Computed values

Q: What does DFT-r2SCAN give for Ta3NbRu2 (space group Cmmm, No. 65)?
A: The partial DOS of Ta 5d states at E_F per eV and Ta atom is 0.31, the partial DOS of Nb 4d states at E_F per eV and Nb atom is 0.42 and the partial DOS of Ru 4d states at E_F per eV and Ru atom is 0.27.

Task: estimate the DFT-r2SCAN result for Sc8AgGa2 (space group C2/m, No. 12).
Answer: partial DOS of Sc 3d states at E_F per eV and Sc atom 0.72, partial DOS of Ag 4d states at E_F per eV and Ag atom 0.068, partial DOS of Ga 4s states at E_F per eV and Ga atom 0.009 and partial DOS of Ga 4p states at E_F per eV and Ga atom 0.13

Q: What does DFT-r2SCAN give for Mn3Ga (space group P4mm)?
A: The partial DOS of Mn 3d states at E_F per eV and Mn atom is 0.76, the partial DOS of Ga 4s states at E_F per eV and Ga atom is 0.030 and the partial DOS of Ga 4p states at E_F per eV and Ga atom is 0.29.

Task: estimate the DFT-r2SCAN result for VWCr2 (space group F-43m).
Answer: partial DOS of V 3d states at E_F per eV and V atom 0.76, partial DOS of W 5d states at E_F per eV and W atom 0.54 and partial DOS of Cr 3d states at E_F per eV and Cr atom 0.69